First-principles data

According to SevenNet-0 (machine-learned potential), rhombohedral GaNi2Fe2 in R-3m (in the Fe2Ni2Al lattice) has a frequency of the lowest Γ-point optical mode (negative values denote imaginary frequencies) of 134.6 cm⁻¹.